DFT results

formula; space group; theory; remark; bulk-to-shear modulus ratio; longitudinal sound velocity [km/s]; transverse elastic wave velocity vt [km/s]; average sound velocity [km/s]; Debye characteristic temperature [K]; amorphous limit of the lattice thermal conductivity [W m⁻¹ K⁻¹]
monoclinic La₄GeTe₂Se; P2/m; r2SCAN+rVV10; metallic, and in good metals electrons carry most of the heat; 1.82; 4.15; 2.34; 2.60; 245; 0.49
monoclinic Mg₃Ag₄Ga₄; C2/m; r2SCAN; metallic, and in good metals electrons carry most of the heat; 2.94; 4.04; 1.95; 2.20; 251; 0.65
rhombohedral BaHfBi₂; R3̄m; r2SCAN+rVV10; metallic, and in good metals electrons carry most of the heat; 1.83; 3.11; 1.75; 1.95; 180; 0.35
cubic MgHfAu₂; Fm3̄m; r2SCAN; metallic, and in good metals electrons carry most of the heat; 3.58; 3.70; 1.67; 1.88; 213; 0.56
hexagonal PdCu₆Zn; P6̄m2; r2SCAN; metallic, and in good metals electrons carry most of the heat; 3.10; 4.91; 2.33; 2.62; 339; 1.0
thallium purple bronze TlMo₆O₁₇; -; r2SCAN+U; metallic, and in good metals electrons carry most of the heat; 1.65; 5.03; 2.91; 3.23; 384; 0.96
tetragonal BiNiSbO₆; P4₂nm; r2SCAN+U; -; 2.11; 6.14; 3.31; 3.69; 482; 1.4
Ba2Mn2Bi2O; P63/mmc; r2SCAN+rVV10; -; 1.64; 3.44; 1.99; 2.21; 216; 0.44
tetragonal Mg₃Ag₁₃; P4mm; r2SCAN; metallic, and in good metals electrons carry most of the heat; 2.85; 3.92; 1.92; 2.15; 247; 0.64
La8Sn5Te; I-4; r2SCAN; metallic, and in good metals electrons carry most of the heat; 1.93; 3.62; 2.00; 2.23; 205; 0.41
beta-calcium borohydride; P4₂/m; r2SCAN; -; 1.76; 5.45; 3.09; 3.44; 494; 1.5
PbDyCuSe3; Pnma; r2SCAN; -; 2.02; 3.37; 1.84; 2.05; 211; 0.47